DFT results

formula, space group, system, method, result
cubanite (CuFe2S3), Pnma, -, r²SCAN, net spin moment 0.00 μB/atom
AlLaOP2Zn, R3m, temperature: 300, HSE06, HSE06 lattice thermal conductivity κ_lat in the c direction at 300 K from the phonon Boltzmann equation 7.56 W/(m K)